Calculated properties

| crystal | space group | system | lab value | functional | remark | result |
|---|---|---|---|---|---|---|
| C30H22F10N2O4 | P-1 | - | - | hybrid DFT (HSE06) | - | calculated minimum direct band gap 3.55 eV; calculated fundamental gap including spin–orbit effects 3.56 eV |
| C5H5BrCuIN2 | P21/c | - | - | hybrid DFT (HSE06) | - | calculated minimum direct band gap 2.86 eV; calculated fundamental gap including spin–orbit effects 2.78 eV; calculated lowest direct energy gap with spin–orbit effects 2.78 eV |
| Mg3AsN | I4/mcm, #140 | - | - | hybrid DFT (HSE06) | - | calculated minimum direct band gap 2.24 eV; density 3.61 g/cc |
| Cs2Li2TiO4 | P-1 | - | - | hybrid DFT (HSE06) | - | calculated minimum direct band gap 5.83 eV |
| C22H28I2N4O2PtS2 | P-1, #2 | - | - | hybrid DFT (HSE06) | - | calculated minimum direct band gap 3.25 eV; calculated fundamental gap including spin–orbit effects 2.98 eV; calculated lowest direct energy gap with spin–orbit effects 2.98 eV |
| C14H40Si6 | P-1, #2 | - | - | hybrid DFT (HSE06) | - | calculated minimum direct band gap 6.06 eV; calculated fundamental gap including spin–orbit effects 6.06 eV |
| Cu3SbSe3 | Pnma | - | - | r2SCANh | - | calculated minimum direct band gap 1.56 eV |
| UAc3Tl3S8 | R-3m, #166 | - | - | hybrid DFT (HSE06) | - | calculated minimum direct band gap 2.64 eV |
| Sn8TlLi6Br24 | P-1, #2 | - | - | HSEsol | - | calculated minimum direct band gap 2.30 eV; calculated fundamental gap including spin–orbit effects 2.29 eV; density 4.33 g/cc; decomposition energy (negative if stable) 55 meV/atom |
| C18H24O2 | P-1, #2 | - | - | hybrid DFT (HSE06) | - | calculated minimum direct band gap 3.67 eV; calculated fundamental gap including spin–orbit effects 3.63 eV |
| Cr2S3O12 | R-3, #148 | - | - | r2SCAN+U | - | calculated minimum direct band gap 3.30 eV |
| V2Ba3O7 | I4/mmm, #139 | - | - | GW (G0W0 from r2SCAN) | - | calculated minimum direct band gap 1.44 eV; calculated fundamental gap including spin–orbit effects 1.34 eV; quasiparticle renormalization factor Z at the VBM 0.69; quasiparticle residue at the bottom of the conduction band 0.70 |
| CaCsI2Br | P4/mmm, #123 | - | - | hybrid DFT (HSE06) | - | calculated minimum direct band gap 5.21 eV; calculated fundamental gap including spin–orbit effects 4.70 eV; calculated lowest direct energy gap with spin–orbit effects 4.86 eV |
| cubic SrF2 | - | - | - | revTPSS | - | calculated minimum direct band gap 7.35 eV |
| Li6B4O9 | P21/c, #14 | - | - | hybrid DFT (HSE06) | - | calculated minimum direct band gap 6.90 eV; calculated fundamental gap including spin–orbit effects 6.87 eV |
| MoBrCl3 | P-1 | - | - | r2SCAN+U+rVV10 | - | calculated minimum direct band gap 0.81 eV |
| barium tetragermanate-type BaSi4O9 | P321, #150 | - | - | GW (G0W0 from r2SCAN) | - | calculated minimum direct band gap 7.85 eV; quasiparticle renormalization factor Z at the VBM 0.81; quasiparticle residue at the bottom of the conduction band 0.87; calculated fundamental gap including spin–orbit effects 7.85 eV; calculated lowest direct energy gap with spin–orbit effects 7.85 eV |
| PdLi2I6 | P-31m, #162 | - | - | r2SCAN+rVV10 | - | calculated minimum direct band gap 0.88 eV; calculated fundamental gap including spin–orbit effects 0.43 eV |
| VGaF4 | C2/c, #15 | - | - | hybrid DFT (HSE06) | - | calculated minimum direct band gap 2.56 eV |
| Dy4O7BCl | P21/c, #14 | - | - | hybrid DFT (HSE06) | 4f levels left out | calculated minimum direct band gap 6.44 eV |
| elpasolite Cs2NaScF6 | Fm-3m | - | - | hybrid DFT (HSE06) | - | calculated minimum direct band gap 9.46 eV |
| AuAgK2S2 | C2/m, #12 | - | - | r2SCANh | - | calculated minimum direct band gap 3.30 eV; calculated fundamental gap including spin–orbit effects 3.26 eV; density 4.11 g/cc; decomposition energy (negative if stable) 36 meV/atom |
| AuRb | Pm-3m, #221 | - | - | hybrid DFT (HSE06) | - | calculated minimum direct band gap 1.81 eV; calculated fundamental gap including spin–orbit effects 0.28 eV; calculated lowest direct energy gap with spin–orbit effects 1.35 eV |
| Ca2NiRuO6 | C2/m | - | - | hybrid DFT (HSE06) | - | calculated minimum direct band gap 0.34 eV |
| Ba3Ti3O12B2 | P-62m, #189 | - | - | hybrid DFT (HSE06) | - | calculated minimum direct band gap 4.19 eV; calculated fundamental gap including spin–orbit effects 3.75 eV |
| Fr2AmO4 | I4/mmm | - | - | hybrid DFT (HSE06) | - | calculated minimum direct band gap 1.79 eV |
| RbAuO2 | Cmcm | - | - | hybrid DFT (HSE06) | - | calculated minimum direct band gap 3.75 eV |
| orthorhombic SnZnN2 | Pna21, #33 | - | - | HSE06+D3 | - | calculated minimum direct band gap 1.50 eV; calculated fundamental gap including spin–orbit effects 1.50 eV; density 6.72 g/cc; decomposition energy (negative if stable) -49 meV/atom |
| Co2TlCsBr6 | C2/c, #15 | - | - | r2SCAN+U+rVV10 | - | calculated minimum direct band gap 2.38 eV; calculated fundamental gap including spin–orbit effects 2.31 eV |
| Li2In2GeSe6 | Cc | on the r2SCAN+rVV10 structure | band gap 2.3 eV | G0W0 from r2SCAN | - | calculated minimum direct band gap 2.71 eV |
| Ag2BaSiF8 | P2/m, #10 | - | - | hybrid DFT (HSE06) | - | calculated minimum direct band gap 4.21 eV; calculated fundamental gap including spin–orbit effects 4.16 eV |
| ZnBaAsF | P4/nmm, #129 | - | - | DFT (r2SCAN) | - | calculated minimum direct band gap 0.57 eV |